First-principles data

Compound & Space group & Method & Ratio of absorption cross-section to particle volume for a small sphere suspended in water at wavelengths of 400 to 700 nm [μm²/μm³] & Ratio of absorption cross-section to particle volume for a small sphere suspended in water at wavelengths of 700 to 1350 nm [μm²/μm³] \\
\hline
PdGaGe & F-43m & r2SCAN & 11 & 6.2 \\
BaMg$_2$Si$_2$ & P2$_1$/m, monoclinic & r2SCAN & 9.2 & 4.1 \\
Nb$_3$V$_2$Mo$_3$ & Immm, orthorhombic & r2SCAN & 11 & 3.5 \\
Ta$_2$Nb$_5$Ir & I4/mmm, tetragonal & r2SCAN & 12 & 3.4 \\
Sn$_3$Bi$_2$ & Immm, orthorhombic & r2SCAN+rVV10 & 6.2 & 1.9 \\
LaCu$_3$Rh$_4$O$_{12}$ & Im-3, cubic & r2SCAN+U & 12 & 3.0 \\
Sr2Ca6Ru & Fm-3m & r2SCAN & 53 & 9.2 \\
YAlSi & I4$_1$md, tetragonal & r2SCAN & 15 & 4.7 \\
Sr2AgAu & P21/m & r2SCAN & 36 & 8.4 \\